TaMoReSe6 [Cm]; r²SCAN+D3(BJ); unit-cell volume 373.6 Å³; number of formula units Z 2; volume per atom 20.76 Å³